compound; symmetry; functional; result; lab value
Ta2O5; C2/m; r2SCAN+rVV10; "ρ_calc 7.63 g/cc; crystal binding energy relative to isolated atoms 7.52 eV/atom"; Ta2O5 (phase not stated): density = 8.2 g/cm³ (given as specific gravity), cohesive energy = 7.16 eV per atom (atomization enthalpy at 298 K, from measured heats, thermochemical cycle)
Zn5Se4Te; R3m; Stillinger-Weber (force field); compression modulus 74 GPa; -